Computed values

PET-OMat-S (machine-learned potential) run on Co₄Pd (I4/mmm) finished: volume of the conventional unit cell (Z = 2) = 118.3 Å³, volume per atom = 11.83 Å³
r²SCANh run on Ba12Sr4PbTi15O48 (R3m) finished: cell volume V (hexagonal axes) = 3074 Å³, number of atoms in the cell = 240
r²SCAN run on B₂In₃N₄P (I4̄m2) finished: unit cell volume (Z = 2) = 253.4 Å³
r²SCAN run on Sc₆In₂CO (Fm3̄m) finished: unit cell volume = 722.4 Å³, number of formula units Z = 4, volume per atom = 18.06 Å³
rev-vdW-DF2 run on SbS2 (Pa-3) finished: volume of the unit cell = 274.1 Å³, number of formula units Z = 4
PET-MAD-S 1.6 (machine-learned potential) run on Hf₂Ta₃VC₄ (C2) finished: unit-cell volume (Z = 2) = 264.3 Å³
r²SCAN run on AlAsO₄ (I4̄) finished: cell volume (12 atoms) = 195.6 Å³
r²SCAN run on MnCoGa (I4mm) finished: unit cell volume (6 atoms) = 76.80 Å³
r²SCAN run on Mg₅Cu₆Al (Immm) finished: cell volume V = 354.0 Å³, number of atoms in the cell = 24, volume per atom = 14.75 Å³
HSE06 run on Zr₂Ti₂GeSi (P4mm) finished: conventional cell volume = 106.4 Å³, number of formula units Z = 1
GFN1-xTB (tight binding) run on In₂Al₂NAs₃ (P3m1) finished: unit cell volume (Z = 1) = 174.4 Å³
PBEsol run on Na₂Ga₂TeSe₃ (C2) finished: unit-cell volume = 441.9 Å³, number of formula units Z = 2
r²SCAN run on Sr4Ir6O19 (I23) finished: volume of the conventional unit cell = 797.5 Å³, number of formula units Z = 2, volume per atom = 13.75 Å³
Stillinger-Weber (force field) run on Cd₃Zn₃S₂Se₄ (Cm) finished: unit cell volume = 581.0 Å³, number of atoms in the cell = 24, volume per atom = 24.21 Å³
CHGNet 0.3.0 (machine-learned potential) run on ZrAl2 (P6/mmm) finished: cell volume V = 55.31 Å³, number of atoms in the cell = 3
r²SCAN+rVV10 run on MgSnO3 (R3c) finished: unit cell volume (hexagonal axes, Z = 6) = 331.2 Å³, volume per atom = 11.04 Å³
PBEsol run on In₂Al₄As₅Sb (P3m1) finished: cell volume V = 306.8 Å³, number of formula units Z = 1
r²SCAN run on Au3TaSe4 (P-43m) finished: cell volume (8 atoms) = 224.7 Å³
PBEsol run on Sn₅SiO₁₂ (Cm) finished: volume of the unit cell = 575.2 Å³, number of atoms in the cell = 36
r²SCAN run on MgV₂Pd₉ (P4/mmm) finished: cell volume V = 176.9 Å³, number of formula units Z = 1
PBE run on BaCuB2O5 (C2) finished: conventional cell volume = 246.4 Å³, number of formula units Z = 2
PBEsol run on cubic perovskite CaSnO₃ (Pm3̄m) finished: unit cell volume (Z = 1) = 64.71 Å³
HSE06 run on Fe₇Ni₂ (P3̄1m) finished: volume of the conventional unit cell = 111.1 Å³, number of atoms in the cell = 9
LDA run on Ti6Mn3TlIn2 (Cmmm) finished: volume of the unit cell = 366.5 Å³, number of atoms in the cell = 24, volume per atom = 15.27 Å³